PBEsol+DMFT run on Zr2Co2Al(100) slab (space group P4/mbm), t_film = 3.4 Å finished: γel = 5.225 mJ/(mol K²)
PBEsol+DMFT run on Sc2CrMnCSi2 (space group Cm) finished: γel = 11.536 mJ/(mol K²)